1. lutetium telluride (LuTe₃) [Cmcm]: r²SCAN+rVV10 computed energy gap 0.00 eV
2. potassium nickel phosphide (KNiP) [I4/mmm]: PBEsol computed energy gap 0.00 eV